First-principles data

DFT (r2SCAN) gives β-calcium metasilicate in P-1 a unit cell volume of 397.5 Å³ and a number of formula units Z of 6. DFT-PBEsol gives zinc-blende ZnSe in F-43m a cell volume V of 179.3 Å³ and a number of atoms in the cell of 8. DFT (r2SCAN) gives GeMg2Ni3 in R-3m a cell volume (hexagonal axes) of 241.9 Å³ and a number of formula units Z of 3. DFT-PBEsol gives AlGaS2SeTeZn in P1 a unit cell volume of 165.3 Å³, a number of formula units Z of 1 and a volume per atom of 23.61 Å³. DFT (r2SCAN) gives BGa2P3 in P3m1 a unit cell volume (6 atoms) of 105.7 Å³ and a volume per atom of 17.62 Å³. DFT-PBE gives BFe4Ru8 in Fd-3m a volume of the unit cell of 1327 Å³ and a number of formula units Z of 8. DFT-PBEsol gives Ge2SnSSe2 in Imm2 (remark: doubtful: it relaxed to a cell whose proportions differ from the given one's by over 8%) a volume of the conventional unit cell (12 atoms) of 271.5 Å³ and a volume per atom of 22.62 Å³. DFT-PBEsol predicts that Cd2OTe in P-4m2 has a cell volume (4 atoms) of 93.61 Å³ and a volume per atom of 23.40 Å³. DFT (r2SCAN) gives Ce2N2Se in P-3m1 a unit-cell volume of 93.39 Å³ and a number of formula units Z of 1. hybrid DFT (HSE06) predicts that Ag2HgBr4 in I-4 has a cell volume V (Z = 2) of 472.9 Å³. PET-OMat-S (machine-learned potential) predicts that GePb4Se3Te2 in R-3m has a cell volume V (hexagonal axes, 30 atoms) of 916.3 Å³. GFN1-xTB (tight binding) predicts that MoNbS8Ti2 in C2/m has a volume of the conventional unit cell of 419.1 Å³ and a number of atoms in the cell of 24. DFT-PBEsol predicts that tin disulfide (SnS2) in Pnnm has a unit cell volume of 144.7 Å³, a number of formula units Z of 2 and a volume per atom of 24.12 Å³. hybrid DFT (HSE06) gives Ti2IrAl2 in P-1 a unit cell volume of 76.14 Å³ and a number of formula units Z of 1. MACE-MPA-0 (machine-learned potential) predicts that Ba4PtOI2 in P2/m has a volume of the conventional unit cell (Z = 1) of 287.9 Å³. MS0 predicts that Al2GaN4Sc in P4mm has a cell volume of 75.87 Å³ and a number of formula units Z of 1. DFT-PBEsol predicts that CdO6Sn2Zn in R3 has a unit cell volume (hexagonal axes) of 356.5 Å³ and a number of formula units Z of 3. MACE-MPA-0 (machine-learned potential) gives FeW4 in I4/m a cell volume V of 152.1 Å³, a number of formula units Z of 2 and a volume per atom of 15.21 Å³. optB86b-vdW gives LiSb4Te7 in P-3m1 a unit cell volume (Z = 1) of 369.8 Å³ and a volume per atom of 30.82 Å³. DFT (r2SCAN) gives BInNdPd4Rh2 in P4mm a cell volume (9 atoms) of 141.4 Å³. DFT-PBEsol predicts that C5W6 in C2/m has a volume of the conventional unit cell (22 atoms) of 237.1 Å³. r²SCAN+rVV10 gives As2PtSr in Cmcm a unit cell volume of 369.0 Å³ and a number of formula units Z of 4. rVV10 gives CdSbSe3 in R-3 a unit cell volume (hexagonal axes, Z = 6) of 859.0 Å³. DFT (LDA) gives manganese monosilicide (MnSi) in Pm-3m a unit-cell volume of 20.82 Å³, a number of atoms in the cell of 2 and a volume per atom of 10.41 Å³. DFT (r2SCAN) predicts that Mg2N4ScTa in I-4m2 has a conventional cell volume of 169.3 Å³ and a number of formula units Z of 2. DFT-PBEsol gives HfSnO4 in Cmmm a unit cell volume (Z = 2) of 148.0 Å³. DFT (r2SCAN) predicts that NaNb6Te8 in P-3 has a volume of the conventional unit cell (Z = 1) of 370.5 Å³ and a volume per atom of 24.70 Å³. DFT-PBEsol gives As2Ga3Sb in P3m1 a unit cell volume of 148.0 Å³ and a number of atoms in the cell of 6. DFT (r2SCAN) gives Cs2AgSbI6 in Fm-3m a volume of the conventional unit cell of 1743 Å³ and a number of formula units Z of 4. DFT (r2SCAN) predicts that C3N2Ti3W2 in I4/mmm has a unit cell volume (20 atoms) of 199.4 Å³. DFT-PBEsol gives CdHgTe2 in P-4m2 a cell volume V of 137.7 Å³ and a number of atoms in the cell of 4. PBEsol+SOC gives CdTe2Zn in P-4m2 a unit-cell volume (4 atoms) of 124.0 Å³ and a volume per atom of 31.00 Å³.